| Crystal | Space group | Case | Theory | Remark | Result | expt. |
|---|---|---|---|---|---|---|
| rhombohedral CsCN | R3m | - | GGA-PBEsol | - | mean atomic volume 24.1 A^3/atom | - |
| tetragonal W2MoN3 | P4mm | - | r²SCAN | - | D_calc 12.19 g/cm3; decomposition energy (negative if stable) 36 meV per atom; cohesive energy 6.46 eV per atom; DOS at the Fermi level 0.28 per eV per atom | - |
| tetragonal BaTiO3 | P4mm | - | r²SCAN | - | ab-plane effective electron mass 0.49 mₑ; me*[001] 13 mₑ | electron mass = 6.5 m_e (n-type), electron mass = 6.5 m_e |
| rhombohedral YRh2Ga | R-3m | - | r²SCAN | - | density of states at the Fermi level 0.44 per eV per atom | - |
| monoclinic FeSnF4 | C2/c | - | HSE | - | highest Fe on-site moment magnitude within atom-centered spheres 3.44 μB | - |
| hexagonal ZnO | P6_3mc | F-on-O substitution, site 2a at 0 0 0.13 | HSE | - | (+/0) level relative to the valence band maximum 2.41 eV; donor ionization energy (+/0) 0.03 eV | - |
| monoclinic ordered MoSSe0.5Te0.5 | Cm | +2% biaxial strain in the (100) plane, other dimensions held | r2SCAN+D3(BJ) | without LO-TO splitting | highest optical phonon frequency at Γ 421 1/cm | - |
| monoclinic AgAlP2O7 | P2_1/c | - | r²SCAN | - | electric field gradient (EFG) Vzz at silver nuclei -7.79 ×10²¹ V/m²; Ag quadrupolar asymmetry parameter ηQ 0.29; electric field gradient (EFG) Vzz at aluminum nuclei 0.46 ×10²¹ V/m²; Al quadrupolar asymmetry parameter ηQ 0.06; absolute value of the nuclear quadrupole coupling constant of aluminum 1.63 MHz; max. NQR freq. (Al) 0.489 MHz | - |
| monoclinic Ba2FeO4 | P2_1/c | - | r2SCAN+U | - | specific heat capacity at constant volume cV (T = 298 K) 0.371 J/g·K | - |
| MnRh2Ga | Fm-3m | +0.75% uniaxial strain along [001] | r²SCAN | - | D_calc 10.04 g/cm3; average distance from each atom to its closest neighbor 2.609 Å; shortest bond length from Mn to its first coordination sphere 2.609 Å; first-shell Mn bond distance (max.) 2.609 Å; average transverse strain -0.256 % | - |
| cubic Ti2VW | F-43m | - | r²SCAN | - | wavelength of the reflectance dip 390 nm; reflectance at the dip 48 % | - |
| trigonal BiCdIrO6 | P-31c | - | r2SCAN shifted to the HSE06 gap | - | computed offset of the absorption onset above the band gap 0.07 eV; direct optical absorption onset E_onset at 10 μm⁻¹ 0.92 eV; direct-transition absorption coefficient α(589 nm) 27 per μm; photovoltaic efficiency limit of a 0.5 μm film from direct optical transitions 25.6 % | - |